When AgTaHf2 in P4/mmm, no. 123 is calculated with DFT (r2SCAN), the unit cell volume is 79.64 Å³ and the number of formula units Z is 1.
We ran DFT (r2SCAN) on In5PAs3Sb in Imm2 and found that its unit cell volume (20 atoms) is 583.7 Å³ and its volume per atom is 29.18 Å³.
We ran r²SCAN+rVV10 on NaSiO4H3 in P-31c, no. 163 and found that its unit cell volume (Z = 4) is 342.7 Å³ and its volume per atom is 9.520 Å³.
We ran hybrid DFT (HSE06) on W10AlNb in P-1, no. 2 and found that its unit cell volume (Z = 1) is 190.3 Å³.